DFT results

When Ni_Mg in cubic Mg3HgTe4 in P-43m, cubic is calculated with r²SCAN+rVV10 with HSE06 band edges, the zero-phonon line for hole capture in charge state -1 is 1.55 eV, the Franck-Condon shift dFC for capture of a hole by a center of charge -1 is 0.22 eV, the average phonon energy for hole capture in charge state -1 is 18 meV, the lower-bound Huang-Rhys factor for capture of a hole by the defect with charge -1 is 12.3, the classical activation energy for non-radiative capture of a hole by the defect with charge -1 is 2.02 eV and the emission peak energy for radiative hole capture in charge state -1 is 1.33 eV.

We ran r²SCAN with HSE06 band edges on O vacancy in Mo2O4(P2O7) in Pnma (site 4c at 0.05 0.25 0.08) (remark: further charges may be stable) and found that its zero-phonon line energy E_ZPL for capture of an electron by the defect with charge +2 is 2.29 eV, its reorganisation energy λ for electron capture by a centre of charge +2 is 0.63 eV, its ⟨ħω⟩ (e⁻ capture, initial q = +2) is 106 meV, its lower limit of the Huang-Rhys parameter for electron capture at q = +2 is 5.9 and its luminescence band maximum for radiative capture of an electron by the defect with charge +2 is 1.66 eV.

When Sc_La in perovskite lanthanum scandium oxide is calculated with r²SCAN with HSE06 band edges, the zero-phonon line energy E_ZPL for capture of an electron by the defect with charge +1 is 5.18 eV, the reorganisation energy λ for electron capture by a centre of charge +1 is 1.24 eV, the ⟨ħω⟩ (e⁻ capture, initial q = +1) is 47 meV, the lower limit of the Huang-Rhys parameter for electron capture at q = +1 is 26.7, the classical activation energy for non-radiative electron capture by a centre of charge +1 is 3.11 eV and the luminescence band maximum for radiative capture of an electron by the defect with charge +1 is 3.93 eV.

When Gd_Ce in triclinic CeHf3O8 in P1, triclinic is calculated with r²SCAN with HSE06 band edges, the zero-phonon line energy E_ZPL for capture of an electron by the defect with charge 0 is 2.80 eV, the reorganisation energy λ for electron capture by a centre of charge 0 is 0.95 eV, the ⟨ħω⟩ (e⁻ capture, initial q = 0) is 45 meV, the lower limit of the Huang-Rhys parameter for electron capture at q = 0 is 21.1, the classical activation energy for non-radiative electron capture by a centre of charge 0 is 0.90 eV and the luminescence band maximum for radiative capture of an electron by the defect with charge 0 is 1.85 eV.

We ran r²SCAN+rVV10 with HSE06 band edges on F_S in monoclinic Cs2Ba3Cu2Sb2S10 in C2/m, monoclinic (crystallographic position 8j, x/a = 0.17, y/b = 0.26, z/c = 0.23) and found that its zero-phonon line for hole capture in charge state -2 is 1.58 eV, its Franck-Condon shift dFC for capture of a hole by a center of charge -2 is 0.70 eV, its average phonon energy for hole capture in charge state -2 is 13 meV, its lower-bound Huang-Rhys factor for capture of a hole by the defect with charge -2 is 52.8, its classical activation energy for non-radiative capture of a hole by the defect with charge -2 is 0.28 eV and its emission peak energy for radiative hole capture in charge state -2 is 0.89 eV.

When O_S in NaCl-type strontium sulphide is calculated with r²SCAN+rVV10 with HSE06 band edges, the zero-phonon line energy E_ZPL for capture of an electron by the defect with charge +1 is 3.26 eV, the reorganisation energy λ for electron capture by a centre of charge +1 is 0.86 eV, the ⟨ħω⟩ (e⁻ capture, initial q = +1) is 20 meV, the lower limit of the Huang-Rhys parameter for electron capture at q = +1 is 42.5, the classical activation energy for non-radiative electron capture by a centre of charge +1 is 1.68 eV and the luminescence band maximum for radiative capture of an electron by the defect with charge +1 is 2.40 eV.

When Cl_O in triclinic Hf3ZrO8 in P1, triclinic (1a position with (x, y, z) = (0.34, 0.64, 0.6)) is calculated with r²SCAN with HSE06 band edges, the zero-phonon line for hole capture in charge state 0 is 5.03 eV, the Franck-Condon shift dFC for capture of a hole by a center of charge 0 is 0.81 eV, the average phonon energy for hole capture in charge state 0 is 64 meV, the lower-bound Huang-Rhys factor for capture of a hole by the defect with charge 0 is 12.8, the classical activation energy for non-radiative capture of a hole by the defect with charge 0 is 5.45 eV and the emission peak energy for radiative hole capture in charge state 0 is 4.21 eV.

We ran r²SCAN with HSE06 band edges on Co_Li in rhombohedral Li4Ta3NbO12 in R3, rhombohedral (3a position with (x, y, z) = (0, 0, 0.75)) (remark: further charges may be stable) and found that its zero-phonon line energy E_ZPL for capture of an electron by the defect with charge +3 is 3.80 eV, its reorganisation energy λ for electron capture by a centre of charge +3 is 0.70 eV, its ⟨ħω⟩ (e⁻ capture, initial q = +3) is 73 meV, its lower limit of the Huang-Rhys parameter for electron capture at q = +3 is 9.6, its classical activation energy for non-radiative electron capture by a centre of charge +3 is 3.43 eV and its luminescence band maximum for radiative capture of an electron by the defect with charge +3 is 3.10 eV.

When Cr on Zn's site in HgZnSe2 in Pna21 is calculated with r²SCAN+rVV10 with HSE06 band edges, the zero-phonon line for hole capture in charge state 0 is 0.80 eV, the Franck-Condon shift dFC for capture of a hole by a center of charge 0 is 0.23 eV, the average phonon energy for hole capture in charge state 0 is 18 meV, the lower-bound Huang-Rhys factor for capture of a hole by the defect with charge 0 is 12.6, the classical activation energy for non-radiative capture of a hole by the defect with charge 0 is 0.35 eV and the emission peak energy for radiative hole capture in charge state 0 is 0.57 eV.

We ran r²SCAN+rVV10 with HSE06 band edges on interstitial Li in PtO2 in P63mc (remark: further charges may be stable) and found that its zero-phonon line for hole capture in charge state 0 is 2.60 eV, its Franck-Condon shift dFC for capture of a hole by a center of charge 0 is 0.66 eV, its average phonon energy for hole capture in charge state 0 is 50 meV, its lower-bound Huang-Rhys factor for capture of a hole by the defect with charge 0 is 13.2, its classical activation energy for non-radiative capture of a hole by the defect with charge 0 is 1.40 eV and its emission peak energy for radiative hole capture in charge state 0 is 1.93 eV.

When V_Ga in cubic Ga4As3P in P-43m, cubic is calculated with r²SCAN with HSE06 band edges, the zero-phonon line energy E_ZPL for capture of an electron by the defect with charge -2 is 0.87 eV, the reorganisation energy λ for electron capture by a centre of charge -2 is 0.18 eV, the ⟨ħω⟩ (e⁻ capture, initial q = -2) is 21 meV, the lower limit of the Huang-Rhys parameter for electron capture at q = -2 is 8.6, the classical activation energy for non-radiative electron capture by a centre of charge -2 is 0.65 eV and the luminescence band maximum for radiative capture of an electron by the defect with charge -2 is 0.69 eV.

We ran r²SCAN+rVV10 with HSE06 band edges on S_Cl in tetragonal gold monochloride in I41/amd, tetragonal and found that its zero-phonon line energy E_ZPL for capture of an electron by the defect with charge 0 is 1.08 eV, its reorganisation energy λ for electron capture by a centre of charge 0 is 0.12 eV, its ⟨ħω⟩ (e⁻ capture, initial q = 0) is 17 meV, its lower limit of the Huang-Rhys parameter for electron capture at q = 0 is 6.8, its classical activation energy for non-radiative electron capture by a centre of charge 0 is 1.99 eV and its luminescence band maximum for radiative capture of an electron by the defect with charge 0 is 0.96 eV.

We ran r²SCAN+rVV10 with HSE06 band edges on Se_Zn in trigonal MgZnSe2 in P3m1, trigonal (remark: further charges may be stable) and found that its zero-phonon line for hole capture in charge state -2 is 1.86 eV, its Franck-Condon shift dFC for capture of a hole by a center of charge -2 is 0.55 eV, its emission peak energy for radiative hole capture in charge state -2 is 1.31 eV and its spectral width of the emission at T = 300 K (h⁺ capture, initial q = -2) is 0.40 eV.

When Co_Mg in monoclinic Mg5CdO6 in C2/m, monoclinic (2a position with (x, y, z) = (0, 0, 0)) is calculated with r²SCAN with HSE06 band edges, the zero-phonon line energy E_ZPL for capture of an electron by the defect with charge +2 is 3.90 eV, the reorganisation energy λ for electron capture by a centre of charge +2 is 0.81 eV, the ⟨ħω⟩ (e⁻ capture, initial q = +2) is 70 meV, the lower limit of the Huang-Rhys parameter for electron capture at q = +2 is 11.6 and the luminescence band maximum for radiative capture of an electron by the defect with charge +2 is 3.09 eV.

We ran r²SCAN+rVV10 with HSE06 band edges on Ag vacancy in AgAuCl4 in C2/c (remark: further charges may be stable) and found that its zero-phonon line energy E_ZPL for capture of an electron by the defect with charge 0 is 0.91 eV, its reorganisation energy λ for electron capture by a centre of charge 0 is 0.33 eV, its ⟨ħω⟩ (e⁻ capture, initial q = 0) is 23 meV, its lower limit of the Huang-Rhys parameter for electron capture at q = 0 is 14.6, its classical activation energy for non-radiative electron capture by a centre of charge 0 is 0.25 eV and its luminescence band maximum for radiative capture of an electron by the defect with charge 0 is 0.57 eV.

We ran r²SCAN with HSE06 band edges on Ta_i in rhombohedral yttrium oxide fluoride in R-3m, rhombohedral (remark: further charges may be stable) and found that its zero-phonon line for hole capture in charge state +2 is 3.56 eV, its Franck-Condon shift dFC for capture of a hole by a center of charge +2 is 0.80 eV, its average phonon energy for hole capture in charge state +2 is 59 meV, its lower-bound Huang-Rhys factor for capture of a hole by the defect with charge +2 is 13.5, its classical activation energy for non-radiative capture of a hole by the defect with charge +2 is 2.37 eV and its emission peak energy for radiative hole capture in charge state +2 is 2.76 eV.